Calculated properties

With r2SCAN, we obtain for Na3Mg2H7 (I4/mmm) an electron density of states mass of 1.3 m_e, an effective density of conduction states at 300 K of 3.7e+19 per cm³, a distance to the next conduction band of 0.45 eV, a hole mass of 1.1 m_e, a hole density of states mass of 4.0 m_e and an effective density of valence states at 300 K of 2e+20 per cm³. Calculations on Ca2ZrSi4O12 (P21/m) (at 300 K) with r2SCAN yield a lattice thermal conductivity (a) of 1.9 W/(m K), a lattice thermal conductivity (b) of 2.0 W/(m K) and a lattice thermal conductivity (c) of 1.9 W/(m K). Calculations on Ga8As7P (F-43m) with r2SCAN yield a band gap's slope at 300 K (by thermal expansion) of -0.14 meV/K, a band gap's zero point shift (by thermal expansion) of -33 meV and a band gap's shift at 300 K (by thermal expansion) of -54 meV. Calculations on Rb2AgCoO4 (Amm2) with r2SCAN+U yield a mean electron effective mass of 1.10 m_e. Calculations on AsSe2 (C2) with optB86b-vdW yield a barrier to sliding of 2.69 meV/Å² and a barrier to sliding, at the harder gap if there are two of 2.69 meV/Å². Calculations on LaZn2Sb2 (P-3m1) with r2SCAN+rVV10 yield a wavelength (dip in reflectance) of 400 nm and a reflectance (dip in reflectance) of 43 %. Calculations on CaC12 (P6/mmm) with r2SCAN+rVV10 yield a plasma frequency of 5.28 eV, a rms Fermi velocity of 7.40 ×10⁵ m/s, a resistivity times mean free path of 13.5 ×10⁻¹⁶ Ω m², a lowest plasma frequency of 2.49 eV, a highest plasma frequency of 6.22 eV and a resistivity times mean free path along best axis of 9.91 ×10⁻¹⁶ Ω m². Calculations on WPtAl (P4/nmm) with LDA (remark: doubtful: it includes the strain energy of another functional's geometry) yield a formation energy of -0.33 eV/atom.